DFT results

Compound	Functional	Phonon contribution to the Helmholtz free energy (T = 50 K) [meV atom⁻¹]	Phonon contribution to the Helmholtz free energy (T = 100 K) [meV atom⁻¹]	Phonon contribution to the Helmholtz free energy (T = 200 K) [meV atom⁻¹]	Phonon contribution to the Helmholtz free energy (T = 298 K) [meV atom⁻¹]	Phonon contribution to the Helmholtz free energy (T = 600 K) [meV atom⁻¹]	Phonon contribution to the Helmholtz free energy (T = 1000 K) [meV atom⁻¹]
dimanganese silicate olivine	r²SCAN+U	75	73	65	49	-32	-195